Computed values

crystal	symmetry	functional	result
MgBi2	Cmcm, no. 63	r²SCAN+rVV10	calculated layer band gap 0.00 eV
Zn3(AsO4)2·8H2O	C2/m, no. 12	HSE06	calculated layer band gap 5.59 eV
C10H10CaO8S2	P-1, no. 2	HSE06	calculated layer band gap 3.80 eV
V2CSe2	P-3m1, no. 164	r²SCAN+rVV10	calculated layer band gap 0.00 eV
titanium disulfide	P63/mmc, no. 194	HSE06	calculated layer band gap 0.79 eV
tin(IV) fluoride	Ccce, no. 68	HSE06	calculated layer band gap 5.90 eV
aluminum chloride	C2/m, no. 12	HSE06	calculated layer band gap 7.08 eV
YVSe2S2	P-1, no. 2	r²SCAN+rVV10	calculated layer band gap 1.34 eV; calculated layer least direct gap 1.43 eV
Mn2ZrF8·6H2O	C2/c, no. 15	HSE06	calculated layer band gap 5.29 eV
magnesium thioaluminate	R-3m, no. 166	HSE06	calculated layer band gap 3.06 eV